Simulation summary

Nd3Cu4Sn2Ge2 in Immm | phonons alone in PBEsol, at 300 K | electronic mean free path ℓ at room temperature 15.5 nm
Mo4Ga3Al17 in P321 | phonons alone in PBEsol, at 300 K | electronic mean free path ℓ at room temperature 18.7 nm